| compound | space group | case | method | remark | result |
|---|---|---|---|---|---|
| Rh7Sc4Ge6 | Im-3m | - | DFT (r2SCAN) | metallic, and in good metals electrons carry most of the heat | Wiedemann–Franz estimate of κe at T = 300 K 17 W/(m K); ratio of bulk to shear moduli (K/G) 1.78; longitudinal acoustic velocity 5.91 km/s; shear-wave speed cs 3.35 km/s; Debye sound velocity vD 3.73 km/s; characteristic Debye temperature Θ 442 K; κph,min 1.1 W/(m K) |
| Nb7P4 | C2/m | - | DFT (r2SCAN) | metallic, and in good metals electrons carry most of the heat | κe at 300 K (Wiedemann–Franz, PBEsol) 7.8 W/(m K); ratio of bulk to shear moduli (K/G) 1.89; longitudinal acoustic velocity 6.97 km/s; shear-wave speed cs 3.88 km/s; Debye sound velocity vD 4.32 km/s; characteristic Debye temperature Θ 513 K; κph,min 1.3 W/(m K) |
| Pd2Ca3 | R-3 | for T = 300 K | DFT (r2SCAN) | metallic, and in good metals electrons carry most of the heat; the lattice part leaves out scattering by electrons, so may be too high | Wiedemann–Franz estimate of κe at T = 300 K 36 W/(m K); lattice thermal conductivity (κl) along [100] 1.2 W/(m K); κL along b 1.2 W/(m K); κ_lat (c axis) 1.3 W/(m K) |
| AlTa3C2 MAX phase | - | for T = 300 K | DFT (r2SCAN) | metallic, and in good metals electrons carry most of the heat; the lattice part leaves out scattering by electrons, so may be too high | Wiedemann–Franz estimate of κe at T = 300 K 28 W/(m K); lattice thermal conductivity (κl) along [100] 52 W/(m K); κL along b 52 W/(m K); κ_lat (c axis) 16 W/(m K) |
| Au5K | P6/mmm | - | DFT (r2SCAN) | metallic, and in good metals electrons carry most of the heat | Wiedemann–Franz estimate of κe at T = 300 K 66 W/(m K); ratio of bulk to shear moduli (K/G) 3.08; longitudinal acoustic velocity 3.15 km/s; shear-wave speed cs 1.50 km/s; Debye sound velocity vD 1.69 km/s; characteristic Debye temperature Θ 181 K; κph,min 0.44 W/(m K) |
| B2 AgMg | - | - | DFT (r2SCAN) | metallic, and in good metals electrons carry most of the heat | Wiedemann–Franz estimate of κe at T = 300 K 200 W/(m K); ratio of bulk to shear moduli (K/G) 2.20; longitudinal acoustic velocity 4.32 km/s; shear-wave speed cs 2.30 km/s; Debye sound velocity vD 2.57 km/s; characteristic Debye temperature Θ 292 K; κph,min 0.72 W/(m K) |
| HfMgB4 | P6/mmm | - | DFT (r2SCAN) | metallic, and in good metals electrons carry most of the heat | Wiedemann–Franz estimate of κe at T = 300 K 100 W/(m K); ratio of bulk to shear moduli (K/G) 1.23; longitudinal acoustic velocity 7.54 km/s; shear-wave speed cs 4.71 km/s; Debye sound velocity vD 5.19 km/s; characteristic Debye temperature Θ 722 K; κph,min 2.1 W/(m K) |
| Ta4Nb3V | P4/mmm | - | DFT (r2SCAN) | metallic, and in good metals electrons carry most of the heat | Wiedemann–Franz estimate of κe at T = 300 K 30 W/(m K); ratio of bulk to shear moduli (K/G) 3.41; longitudinal acoustic velocity 4.49 km/s; shear-wave speed cs 2.06 km/s; Debye sound velocity vD 2.33 km/s; characteristic Debye temperature Θ 266 K; κph,min 0.71 W/(m K) |
| Cu3Ni | I4/mmm | - | DFT (r2SCAN) | metallic, and in good metals electrons carry most of the heat | Wiedemann–Franz estimate of κe at T = 300 K 310 W/(m K); ratio of bulk to shear moduli (K/G) 2.81; longitudinal acoustic velocity 5.34 km/s; shear-wave speed cs 2.62 km/s; Debye sound velocity vD 2.95 km/s; characteristic Debye temperature Θ 393 K; κph,min 1.2 W/(m K) |
| PtFe5 | Cmmm | - | DFT (r2SCAN) | metallic, and in good metals electrons carry most of the heat | κe at 300 K (Wiedemann–Franz, PBEsol) 180 W/(m K); ratio of bulk to shear moduli (K/G) 2.34; longitudinal acoustic velocity 5.41 km/s; shear-wave speed cs 2.82 km/s; Debye sound velocity vD 3.16 km/s; characteristic Debye temperature Θ 405 K; κph,min 1.1 W/(m K) |
| Ta2Te3 | C2/m | for T = 300 K | r2SCAN+rVV10 | metallic, and in good metals electrons carry most of the heat; the lattice part leaves out scattering by electrons, so may be too high | κe at 300 K (Wiedemann–Franz, r2SCAN) 3.4 W/(m K); lattice thermal conductivity (κl) along [100] 0.90 W/(m K); κL along b 8.1 W/(m K); κ_lat (c axis) 4.0 W/(m K) |
| Rh2RuScB | P4/mmm | - | DFT (r2SCAN) | metallic, and in good metals electrons carry most of the heat | Wiedemann–Franz estimate of κe at T = 300 K 41 W/(m K); ratio of bulk to shear moduli (K/G) 1.75; longitudinal acoustic velocity 6.62 km/s; shear-wave speed cs 3.77 km/s; Debye sound velocity vD 4.19 km/s; characteristic Debye temperature Θ 521 K; κph,min 1.4 W/(m K) |
| Ti3Zr3Ge2Si | P-62m | - | DFT (r2SCAN) | metallic, and in good metals electrons carry most of the heat | Wiedemann–Franz estimate of κe at T = 300 K 16 W/(m K); ratio of bulk to shear moduli (K/G) 1.63; longitudinal acoustic velocity 6.45 km/s; shear-wave speed cs 3.75 km/s; Debye sound velocity vD 4.16 km/s; characteristic Debye temperature Θ 473 K; κph,min 1.1 W/(m K) |
| Pt3Pa | P63/mmc | - | DFT (r2SCAN) | metallic, and in good metals electrons carry most of the heat | Wiedemann–Franz estimate of κe at T = 300 K 28 W/(m K); ratio of bulk to shear moduli (K/G) 3.57; longitudinal acoustic velocity 4.00 km/s; shear-wave speed cs 1.81 km/s; Debye sound velocity vD 2.04 km/s; characteristic Debye temperature Θ 232 K; κph,min 0.62 W/(m K) |
| Ir5Sc2P2 | P4/mmm | - | DFT (r2SCAN) | metallic, and in good metals electrons carry most of the heat | Wiedemann–Franz estimate of κe at T = 300 K 30 W/(m K); ratio of bulk to shear moduli (K/G) 1.85; longitudinal acoustic velocity 5.43 km/s; shear-wave speed cs 3.04 km/s; Debye sound velocity vD 3.38 km/s; characteristic Debye temperature Θ 408 K; κph,min 1.1 W/(m K) |
| Y3PdZn3Si2 | P-62m | - | DFT (r2SCAN) | metallic, and in good metals electrons carry most of the heat | Wiedemann–Franz estimate of κe at T = 300 K 11 W/(m K); ratio of bulk to shear moduli (K/G) 1.86; longitudinal acoustic velocity 5.11 km/s; shear-wave speed cs 2.86 km/s; Debye sound velocity vD 3.18 km/s; characteristic Debye temperature Θ 354 K; κph,min 0.84 W/(m K) |